Calculated properties

According to r²SCAN with HSE06 band edges, interstitial H in V2Te2O9 (P21/c) (in the growth that favours it most) has a defect formation energy of the +1 charge state for E_F at the valence band edge of -1.70 eV and a defect formation energy of the 0 charge state for E_F at the valence band edge of 0.40 eV.